Calculated properties

r2SCAN+U shifted to the HSE06 gap run on CsLiUCl5 in C2/c finished: long-wavelength index of refraction = 1.65, high-frequency relative permittivity = 2.73, optical constant n at 589 nm = 1.69, static electronic birefringence = 0.012, birefringence at a wavelength of 589 nm = 0.019, Abbe number = 17
r2SCAN+rVV10 shifted to the HSE06 gap run on CsSrBr2Cl in P4/mbm finished: long-wavelength index of refraction = 1.66, high-frequency relative permittivity = 2.76, optical constant n at 589 nm = 1.68, static electronic birefringence = 0.004, birefringence at a wavelength of 589 nm = 0.006, Abbe number = 39